monoclinic NbCdBr4 (space group C2/m, monoclinic)
functional: DFT-LDA
E_f: -1.1 eV atom⁻¹

K2NaO(NO2) (space group I4cm)
functional: r2SCAN shifted to the HSE06 gap
theoretical absorption onset relative to the band gap: 0.04 eV
direct optical absorption onset E_onset at 10 μm⁻¹: 1.89 eV
absorption coefficient at 589 nm from direct transitions: 13 per μm
ideal solar cell efficiency η (thickness L = 0.5 μm, direct absorption): 20.9 %

VPd2 (space group Immm), (110) surface, ending in VPd2 over VPd2
functional: r²SCAN
mean tensile surface stress (τ11 + τ22)/2: 1.0 N/m

trigonal AgTaTeO6 (space group P-31c, trigonal), for T = 300 K
functional: r²SCAN
frequency below which phonons contribute 50% of κL: 59 cm^-1
frequency below which phonons contribute 90% of κL: 247 cm^-1

trigonal CsRb3Os2O8 (space group P-3m1, trigonal)
functional: r²SCAN
formation energy relative to the convex hull: 89 meV per atom
cohesive energy per atom: 4.46 eV atom⁻¹
density ρ: 4.82 g/cm3
DFT+SOC formation energy: -1.470 eV atom⁻¹

orthorhombic Fe5B6 (space group Cmmm, orthorhombic)
functional: r²SCAN
Re(ε) at 633 nm: 2.7
optical dielectric constant (imaginary part, 633 nm): 17

tetragonal La5AuGa4Al15 (space group I4mm, tetragonal)
functional: r²SCAN
density of states at the Fermi level: 0.54 per eV per atom

rhombohedral Mg2SbS (space group R-3m, rhombohedral)
functional: r²SCAN
5s-projected electron count per Sb site in the occupied bands: 1.9
Sb 5s-band center vs. EF (occupied states): -9.46 eV
5p-projected electron count per Sb site in the occupied bands: 4.3
Sb 5p-band center vs. EF (occupied states): -2.69 eV
3p-projected electron count per S site in the occupied bands: 5.4
S 3p-band center vs. EF (occupied states): -4.70 eV

monoclinic RbGdP4O12 (space group P21/c, monoclinic)
functional: r²SCAN
mean Bader charge on rubidium atoms: 0.91 e
mean Bader charge on gadolinium atoms: 2.36 e
mean Bader charge on phosphorus atoms: 3.87 e
mean Bader charge on oxygen atoms: -1.56 e

LiTaO3 (space group R3c), Ni migration by the interstitial mechanism, rhombohedral, charge 0
functional: r²SCAN
2D migration barrier in the (0 0 1) plane: 0.69 eV
upper limit of the migration energy for three-dimensional diffusion: 0.99 eV

monoclinic C10H11BrClNO3 (space group P21, monoclinic)
functional: r2SCAN+rVV10
elastic constant C44: 10.1 GPa
elastic constant C55: 9.3 GPa
elastic constant C66: 3.4 GPa
elastic constant C15: 0.4 GPa
elastic constant C25: -1.0 GPa
elastic constant C35: -9.6 GPa

monoclinic BaRh2Si9 (space group C2/c, monoclinic)
functional: r²SCAN
electron effective mass at 7° from the a axis: 0.54 mₑ
electron m* (∥ b): 0.65 mₑ
electron effective mass me* at 7° from the (001) normal: 1.8 mₑ